Calculated properties

We ran r2SCAN+rVV10 on TeOCl4 in I4/m and found that its unit-cell volume (Z = 2) is 281.5 Å³. We ran r2SCAN+U on murdochite-type Ni6MnO8 and found that its cell volume V is 579.0 Å³ and its number of formula units Z is 4. We ran SevenNet-l3i5 (machine-learned potential) on CaSeO4 in I4_1/a and found that its cell volume V (Z = 4) is 312.5 Å³. We ran r2SCAN+D3(BJ)+SOC on Ca2ScAg3 in P4/mmm and found that its unit cell volume is 134.8 Å³, its number of atoms in the cell is 6 and its volume per atom is 22.47 Å³. When AgZnCo2F8 in Cmmm is calculated with r2SCAN+U, the conventional cell volume (Z = 2) is 295.0 Å³. We ran DFT (r2SCAN) on Mg3Nb2O8 in C2/m and found that its cell volume V (26 atoms) is 306.3 Å³. We ran DFT (PBEsol) on α-CsCl in Pm-3m and found that its unit cell volume is 64.34 Å³ and its number of atoms in the cell is 2. When RbY2CsS4 in P-6m2 is calculated with PBEsol+SOC, the volume of the conventional unit cell is 216.9 Å³ and the number of formula units Z is 1. When CaMg3S4 in Pm-3m is calculated with DFT (PBE), the unit cell volume (8 atoms) is 155.4 Å³. When Ta2Mo2Ge3Si5 in Amm2 is calculated with DFT (PBEsol), the unit cell volume is 345.4 Å³ and the number of atoms in the cell is 24. When K2SiTeO6 in R3 is calculated with DFT (r2SCAN), the conventional cell volume (hexagonal axes) is 405.6 Å³, the number of atoms in the cell is 30 and the volume per atom is 13.52 Å³. When K3SrF5 in Cm is calculated with DFT (r2SCAN), the unit-cell volume is 364.1 Å³ and the number of formula units Z is 2. When Hg3AsS4Cl in P6_3mc is calculated with r2SCAN+rVV10, the conventional cell volume (Z = 2) is 433.8 Å³. We ran DFT-LDA on Rh8In in I4/mmm and found that its unit cell volume is 250.2 Å³ and its number of atoms in the cell is 18. When ZnSnO3 in C2/m is calculated with SevenNet-0+D3(BJ) (machine-learned potential), the unit cell volume is 258.1 Å³ and the number of formula units Z is 4. When B1 LaTe is calculated with WC, the conventional cell volume (8 atoms) is 261.4 Å³. When CsBa3Ca4 in P4/mmm is calculated with DFT (r2SCAN), the cell volume V (8 atoms) is 474.5 Å³ and the volume per atom is 59.31 Å³. We ran DFT (r2SCAN) on antiperovskite Y3AlC and found that its volume of the conventional unit cell is 116.7 Å³ and its number of formula units Z is 1. When Cu15Zn4In in P4/mmm is calculated with DFT (r2SCAN), the conventional cell volume is 245.8 Å³, the number of formula units Z is 1 and the volume per atom is 12.29 Å³. We ran DFT (r2SCAN) on ordered ZnGa1.75Al0.25 in P-3m1 and found that its volume of the conventional unit cell (12 atoms) is 201.2 Å³ and its volume per atom is 16.77 Å³. We ran DFT (PBEsol) on KLaTi2O6 in Amm2 and found that its volume of the conventional unit cell is 235.8 Å³ and its number of atoms in the cell is 20. When ordered Sn0.5Si0.5S2 in I-4 is calculated with DFT (r2SCAN), the unit cell volume is 304.8 Å³ and the number of atoms in the cell is 12. We ran DFT-LDA on InGa2As3 in Imm2 and found that its volume of the unit cell (Z = 2) is 286.2 Å³ and its volume per atom is 23.85 Å³. When BaCa3Zn2N2Sb2 in Pm is calculated with hybrid DFT (HSE06), the volume of the conventional unit cell is 238.3 Å³ and the number of formula units Z is 1.